Compound & Symmetry & Theory & Result \\
\hline
SrAu2Te2 & P-3m1 & r2SCAN+rVV10 & DOS at EF with SOC 0.04 per eV per atom \\
TlLaSe2 & R-3m & strained cells' levels (r2SCAN, without spin-orbit coupling) & electron deformation potential 2.2 eV \\